DFT results

CsFeF6 (R-3) by r2SCAN+U → energy cost of F2 loss 1.11 eV per molecule, relative mass loss Δm/m0 for the first F2 release step 12.6 %
triclinic CuSnF6 (copper tin fluoride) (P-1) by r²SCAN → energy cost of F2 loss 5.74 eV per molecule, relative mass loss Δm/m0 for the first F2 release step 21.4 %
triclinic PbAsF7 (P-1) by r2SCAN+rVV10 → energy cost of F2 loss 5.45 eV per molecule, relative mass loss Δm/m0 for the first F2 release step 9.2 %
HgCoF5 (C2/c) by r2SCAN+U → energy cost of F2 loss 2.87 eV per molecule, relative mass loss Δm/m0 for the first F2 release step 5.4 %